{"formula": "rhombohedral Cd1 F6 Ir1", "sg": "R-3", "xc": "r²SCAN", "GH [GPa]": 13.34, "Young's modulus (Voigt–Reuss–Hill average) [GPa]": 34.72, "stiffness matrix element C11 [GPa]": 38.68, "stiffness matrix element C12 [GPa]": 15.54, "stiffness matrix element C13 [GPa]": 27.88, "stiffness matrix element C33 [GPa]": 60.29}
{"formula": "monoclinic Ag2 S3 Se1", "sg": "Cc", "xc": "PET-MAD-S 1.6 (machine-learned potential)", "GH [GPa]": 11.55, "Young's modulus (Voigt–Reuss–Hill average) [GPa]": 30.80, "frequency of the highest optical mode at Γ in the computed cell [cm⁻¹]": 383.6, "νH": 0.333, "speed of sound (longitudinal, polycrystalline) [km/s]": 3.125, "transverse acoustic velocity vT in polycrystalline form [km/s]": 1.564}
{"formula": "orthorhombic As1 P1 Zn1", "sg": "I2_12_12_1", "xc": "PET-OMat-S (machine-learned potential)", "GH [GPa]": 28.60, "Young's modulus (Voigt–Reuss–Hill average) [GPa]": 71.57, "νH": 0.251, "speed of sound (longitudinal, polycrystalline) [km/s]": 4.321, "transverse acoustic velocity vT in polycrystalline form [km/s]": 2.490, "elastic Debye temperature θD [K]": 300.5}
{"formula": "Fe2Co5Pt", "sg": "R3m", "xc": "EAM (force field)", "GH [GPa]": 48.91, "Young's modulus (Voigt–Reuss–Hill average) [GPa]": 133.5, "stiffness matrix element C11 [GPa]": 255.2, "stiffness matrix element C12 [GPa]": 128.1, "stiffness matrix element C13 [GPa]": 104.9, "stiffness matrix element C33 [GPa]": 288.5}
{"formula": "arsenopyrite FeAsS", "xc": "r²SCAN", "GH [GPa]": 129.9, "Young's modulus (Voigt–Reuss–Hill average) [GPa]": 304.0, "νH": 0.170, "speed of sound (longitudinal, polycrystalline) [km/s]": 7.181, "transverse acoustic velocity vT in polycrystalline form [km/s]": 4.527}
{"formula": "trigonal Ag2 Cu1 Pt3", "sg": "P-3m1", "xc": "PET-OMAD-S (machine-learned potential)", "GH [GPa]": 59.54, "Young's modulus (Voigt–Reuss–Hill average) [GPa]": 161.5, "stiffness matrix element C11 [GPa]": 331.8, "stiffness matrix element C12 [GPa]": 145.8, "stiffness matrix element C13 [GPa]": 119.5, "stiffness matrix element C33 [GPa]": 267.7}
{"formula": "trigonal Ge1 Sn1 V1", "sg": "P3_112", "xc": "PET-OMat-S (machine-learned potential)", "GH [GPa]": 64.60, "Young's modulus (Voigt–Reuss–Hill average) [GPa]": 164.5, "stiffness matrix element C11 [GPa]": 182.0, "stiffness matrix element C12 [GPa]": 65.86, "stiffness matrix element C13 [GPa]": 91.23, "stiffness matrix element C33 [GPa]": 250.7}
{"formula": "orthorhombic Ba1 Ge3 S4", "sg": "Cmmm", "xc": "GGA-PBEsol", "GH [GPa]": 33.53, "Young's modulus (Voigt–Reuss–Hill average) [GPa]": 85.37, "νH": 0.273, "speed of sound (longitudinal, polycrystalline) [km/s]": 4.890, "transverse acoustic velocity vT in polycrystalline form [km/s]": 2.732}
{"formula": "MgSnF6", "sg": "Fm-3m", "xc": "PBEsol+D3(BJ)-ATM", "GH [GPa]": 38.42, "Young's modulus (Voigt–Reuss–Hill average) [GPa]": 99.15, "stiffness matrix element C11 [GPa]": 195.2, "stiffness matrix element C12 [GPa]": 20.62, "stiffness matrix element C44 [GPa]": 20.54}
{"formula": "tetragonal As4 Be1 Sn2 Zn1", "sg": "I-42m", "xc": "MACE-MPA-0 (machine-learned potential)", "GH [GPa]": 28.31, "Young's modulus (Voigt–Reuss–Hill average) [GPa]": 74.08, "stiffness matrix element C11 [GPa]": 90.19, "stiffness matrix element C12 [GPa]": 52.46, "stiffness matrix element C13 [GPa]": 51.43, "stiffness matrix element C33 [GPa]": 88.49}
{"formula": "Rb2CaHgF6", "sg": "Fm-3m", "xc": "GGA-PBEsol", "GH [GPa]": 17.57, "Young's modulus (Voigt–Reuss–Hill average) [GPa]": 47.62, "stiffness matrix element C11 [GPa]": 92.37, "stiffness matrix element C12 [GPa]": 36.02, "stiffness matrix element C44 [GPa]": 12.68}
{"formula": "rhombohedral Ag1 Br6 Li1 Pb2", "sg": "R3", "xc": "GGA-PBEsol", "GH [GPa]": 6.09, "Young's modulus (Voigt–Reuss–Hill average) [GPa]": 16.87, "stiffness matrix element C11 [GPa]": 33.98, "stiffness matrix element C12 [GPa]": 23.45, "stiffness matrix element C13 [GPa]": 20.17}
{"formula": "tetragonal In7 Pd2 Sc1", "sg": "I4/mmm", "xc": "SevenNet-0 (machine-learned potential)", "GH [GPa]": 8.42, "Young's modulus (Voigt–Reuss–Hill average) [GPa]": 24.17, "stiffness matrix element C11 [GPa]": 77.70, "stiffness matrix element C12 [GPa]": 50.14, "stiffness matrix element C13 [GPa]": 58.17, "stiffness matrix element C33 [GPa]": 76.91}
{"formula": "rhombohedral Re4 V3", "sg": "R-3", "xc": "PET-OMAD-S (machine-learned potential)", "GH [GPa]": 119.2, "Young's modulus (Voigt–Reuss–Hill average) [GPa]": 314.3, "stiffness matrix element C11 [GPa]": 445.2, "stiffness matrix element C12 [GPa]": 205.7, "stiffness matrix element C13 [GPa]": 210.7, "stiffness matrix element C33 [GPa]": 446.4}
{"formula": "Mg3ZnO", "sg": "Pm-3m", "xc": "SevenNet-0 (machine-learned potential)", "GH [GPa]": 54.28, "Young's modulus (Voigt–Reuss–Hill average) [GPa]": 125.5, "stiffness matrix element C11 [GPa]": 159.3, "stiffness matrix element C12 [GPa]": 11.63, "stiffness matrix element C44 [GPa]": 44.10, "νH": 0.156}
{"formula": "WTiRuNi", "sg": "Pmmm", "xc": "PET-OMat-S (machine-learned potential)", "GH [GPa]": 64.41, "Young's modulus (Voigt–Reuss–Hill average) [GPa]": 175.9, "νH": 0.365, "speed of sound (longitudinal, polycrystalline) [km/s]": 5.136, "transverse acoustic velocity vT in polycrystalline form [km/s]": 2.367, "elastic Debye temperature θD [K]": 328.4}
{"formula": "inverse Heusler Mn2FeAl", "sg": "F-43m", "xc": "MACE-MPA-0 (machine-learned potential)", "GH [GPa]": 64.97, "Young's modulus (Voigt–Reuss–Hill average) [GPa]": 166.6, "stiffness matrix element C11 [GPa]": 166.6, "stiffness matrix element C12 [GPa]": 107.5, "stiffness matrix element C44 [GPa]": 109.3, "νH": 0.282}
{"formula": "hexagonal Al1 Sn1 Ti6", "sg": "P-6m2", "case": "m/n superlattice, m = 1, n = 1", "xc": "SevenNet-0 (machine-learned potential)", "GH [GPa]": 16.20, "Young's modulus (Voigt–Reuss–Hill average) [GPa]": 46.33, "frequency of the highest optical mode at Γ in the computed cell [cm⁻¹]": 209.7, "νH": 0.430, "speed of sound (longitudinal, polycrystalline) [km/s]": 5.064, "transverse acoustic velocity vT in polycrystalline form [km/s]": 1.771}
{"formula": "CaBe2Ge2-type UCo2P2", "xc": "MACE-MPA-0 (machine-learned potential)", "GH [GPa]": 80.87, "Young's modulus (Voigt–Reuss–Hill average) [GPa]": 209.3, "stiffness matrix element C11 [GPa]": 267.0, "stiffness matrix element C12 [GPa]": 103.8, "stiffness matrix element C13 [GPa]": 125.5, "stiffness matrix element C33 [GPa]": 283.6}